Computed values

crystal & symmetry & functional & states at Fermi level with spin-orbit coupling [per eV per atom] \\
\hline
Cr$_2$CeIO$_8$ & Cmmm & r2SCAN meta-GGA & 0.16 \\